Computed values

We ran TM on Y4Te3SeS3 (C2, #5) and found that its unit cell volume (22 atoms) is 608.9 Å³.

When UTeO6 (R-3, #148) is calculated with DFT-r2SCAN, the volume of the conventional unit cell (hexagonal axes, Z = 3) is 348.7 Å³.